Calculated properties

r²SCAN gives La2GaSn2 (Pbam) a conventional cell volume of 575.2 Å³, a number of atoms in the cell of 20 and a volume per atom of 28.76 Å³.
r²SCAN predicts that KYBeF$_{6}$ (P2$_{1}$/m) has a conventional cell volume (18 atoms) of 235.6 Å³ and a volume per atom of 13.09 Å³.
r²SCAN+rVV10 gives Ga (Fm-3m) a conventional cell volume (4 atoms) of 70.20 Å³.
PBEsol predicts that Nb$_{2}$PdPtGe$_{2}$ (Pmc2$_{1}$) has a conventional cell volume (12 atoms) of 187.6 Å³ and a volume per atom of 15.64 Å³.
HISS gives CuGa$_{3}$As$_{2}$Te$_{2}$ (P$\bar{4}$m2) a conventional cell volume (Z = 1) of 197.7 Å³ and a volume per atom of 24.72 Å³.
PBE gives aluminium nitride (F$\bar{4}$3m) a conventional cell volume of 85.56 Å³ and a number of atoms in the cell of 8.
LDA gives Ti$_{2}$SiGeO$_{8}$ (Imm2) a conventional cell volume of 222.1 Å³ and a number of formula units Z of 2.
PBE predicts that KAg$_{3}$Se$_{2}$ (C2/m) has a conventional cell volume (Z = 4) of 596.6 Å³.